First-principles data

compound, symmetry, functional, remark, result
CsCl-type FeCo, -, PBEsol, -, net magnetic moment 4.43 μB/formula unit
Ta2VMnCo2, C2/m, optPBE-vdW, another spin order may be lower, total spin moment 1.13 μB per formula unit
hexagonal ferrous selenide, -, PBE, other calculations of this phase find no net moment, total magnetic moment 2.31 μB per formula unit
LiPdVO₄, "Imma, No. 74", r2SCAN, -, magnetic moment per formula unit 0.00 μB